CaYbNi4 (space group F-43m)
functional: r²SCAN+rVV10
unit cell volume (Z = 4): 350.9 Å³

CoGe7 (space group R-3m)
functional: DFT-r2SCAN
unit cell volume (hexagonal axes, Z = 18): 2825 Å³

CuP2BiSe6 (space group R-3)
functional: rev-vdW-DF2
unit cell volume (hexagonal axes, 60 atoms): 1510 Å³
volume per atom: 25.17 Å³

In3GaAsPSb2 (space group Amm2)
functional: PBE0
unit cell volume: 468.0 Å³
number of formula units Z: 2